Computed values

Crystal  Symmetry  Theory  Result
ZnAgRhH6  F-43m  PET-OMAD-S (machine-learned potential)  volume of the unit cell (Z = 4) 281.6 Å³
ordered Hf0.75Ti0.25S2  C2/m  r²SCAN  cell volume V 513.4 Å³; number of atoms in the cell 24
zinc-blende CdO  -  GGA-PBE  volume of the conventional unit cell 137.7 Å³; number of atoms in the cell 8
YAl2GaN4  Cmmm  GGA-PBE  unit cell volume 168.3 Å³; number of atoms in the cell 16
Mg2La2Sb2N  I4/mmm  mBEEF  cell volume 332.9 Å³; number of atoms in the cell 14; volume per atom 23.78 Å³
sulvanite Cu3NbSe4  P-43m  r²SCAN+D3(BJ)-ATM  unit cell volume (8 atoms) 177.3 Å³
Lu8O8H7F  R3m  r²SCAN+rVV10  cell volume V (hexagonal axes, Z = 3) 840.2 Å³; volume per atom 11.67 Å³
MgCuO2  P4/mmm  GGA-PBEsol  volume of the unit cell (Z = 1) 39.85 Å³
SrCaC2H4O6Cl2  Cm  GGA-PBEsol  cell volume (32 atoms) 392.8 Å³
Zn4Ti3Ge3O16  P1  r²SCAN  unit cell volume (26 atoms) 273.0 Å³
CoSi  P6_3/mmc  revPBE  conventional cell volume 60.21 Å³; number of atoms in the cell 4
V2WMo2  R-3m  PET-OMAD-S (machine-learned potential)  unit cell volume (hexagonal axes, 15 atoms) 216.2 Å³
ordered Na0.75Li1.25O  P-43m  PET-OMAD-S (machine-learned potential)  conventional cell volume 126.5 Å³; number of atoms in the cell 12; volume per atom 10.55 Å³
CsCl-type RuAl  -  GGA-PBE  cell volume 27.09 Å³; number of atoms in the cell 2; volume per atom 13.54 Å³
Ag2MoI4O14  C2/c  AM05  volume of the conventional unit cell 1231 Å³; number of formula units Z 4; volume per atom 14.65 Å³
NbWVC3  Cm  PET-OMAD-S (machine-learned potential)  cell volume V 122.7 Å³; number of formula units Z 2
ScHfTe3  Imm2  r²SCAN  volume of the unit cell (10 atoms) 289.8 Å³; volume per atom 28.98 Å³
SrAu2AlSn  P4/nmm  SOGGA11  unit-cell volume 238.1 Å³; number of atoms in the cell 10
Pb3Cu2SSe4  R3m  r²SCAN  cell volume V (hexagonal axes, Z = 3) 686.3 Å³
ordered Cd0.5Zn0.5S  R-3m  LDA  unit cell volume (hexagonal axes) 208.8 Å³; number of atoms in the cell 12; volume per atom 17.40 Å³
La6Co2Ni  P-31m  LDA  volume of the conventional unit cell 250.1 Å³; number of atoms in the cell 9
CdSnO2  P2_1/m  LDA  cell volume V 132.1 Å³; number of formula units Z 2; volume per atom 16.51 Å³
PdGe  F-43m  HSE  conventional cell volume (8 atoms) 173.8 Å³
Tm6Ni2Ge  Immm  r²SCAN  cell volume V 825.8 Å³; number of atoms in the cell 36
Ag3O4  Fm-3m  r²SCAN  unit-cell volume (56 atoms) 913.4 Å³
Ba2O  P4/nmm  r²SCAN+rVV10  unit cell volume (6 atoms) 245.2 Å³
CsN3  C2/m  r²SCAN+rVV10  unit cell volume 159.8 Å³; number of formula units Z 2
Hf4TeS  Pmma  PET-OMAD-S (machine-learned potential)  cell volume 251.3 Å³; number of formula units Z 2
ZnCN2  I-4m2  HSE  unit-cell volume (8 atoms) 106.5 Å³
Zn8Se3Te5  P3m1  PET-OMAD-S (machine-learned potential)  conventional cell volume 414.2 Å³; number of formula units Z 1; volume per atom 25.89 Å³
SrIn  P6_3/mmc  r²SCAN+D3(BJ)-ATM  unit-cell volume 328.4 Å³; number of formula units Z 4
La2ZrScBiSb  Imm2  r²SCAN+D3(BJ)  cell volume (Z = 2) 344.9 Å³; volume per atom 28.74 Å³